r2SCAN gives In3Ir2RhY3 (P-62m, no. 189) a formation energy of -0.82 eV per atom.